Simulation summary

Compound & Symmetry & System & Theory & Remark & Result \\
\hline
MgBi$_2$ZrO$_6$ & #148 & - & MACE-MPA-0 (machine-learned potential) & - & lowest zone-center optical phonon frequency (negative if imaginary) 81.38 cm-1 \\
InAl$_2$P$_2$Sb & #8 & - & PBEsol & - & lowest zone-center optical phonon frequency (negative if imaginary) 64.43 cm-1 \\
ordered Ge$_{0.5}$Si$_{0.5}$C & #115 & - & PBEsol & - & lowest zone-center optical phonon frequency (negative if imaginary) 282.2 cm-1; mean phonon thermal conductivity κ$_{ph}$ at a temperature of 300 K 219.4 W/(m·K); lattice contribution to the thermal conductivity normal to the c axis at 300 K 239.2 W/(m·K); c-axis component of the lattice thermal conductivity tensor at 300 K 179.7 W/(m·K); average lattice thermal conductivity of the isotopically pure crystal at 300 K 335.2 W/(m·K) \\
Cu$_2$IrMg & #123 & - & HSE06 & - & lowest zone-center optical phonon frequency (negative if imaginary) 159.3 cm-1 \\
InCuSe2 & R-3m & on the lattice of YCuSe2 & HSE06 & - & lowest zone-center optical phonon frequency (negative if imaginary) 64.45 cm-1 \\
CdZn3Te4 & P-43m & - & PBEsol & - & lowest zone-center optical phonon frequency (negative if imaginary) 43.22 cm-1 \\
Ir$_3$Zn & #187 & - & r2SCAN & - & lowest zone-center optical phonon frequency (negative if imaginary) 71.85 cm-1 \\
CdHgSe2 & Cm & +1.5% biaxial strain in the (001) plane & PBEsol+D3 & doubtful: this method may have relaxed the cell to another structure than the given one & lowest zone-center optical phonon frequency (negative if imaginary) 21.90 cm-1 \\
Ge1 Na2 S3 Te1 Zn1 & Cm & on the lattice of Ag2ZnGeS3Te & r2SCAN & - & lowest zone-center optical phonon frequency (negative if imaginary) 39.80 cm-1 \\
TiMo$_6$Ga & #38 & - & PBEsol & - & lowest zone-center optical phonon frequency (negative if imaginary) 119.4 cm-1; e-ph coupling constant 0.731; electronic mean free path at T = 300 K 3.489 nm \\
MnAu$_2$Ga & #225 & - & r2SCAN & - & lowest zone-center optical phonon frequency (negative if imaginary) 75.04 cm-1 \\
MgCd2S2Te & P3m1 & +1.5% biaxial strain in the (0001) plane & HSE06 & - & lowest zone-center optical phonon frequency (negative if imaginary) 36.07 cm-1 \\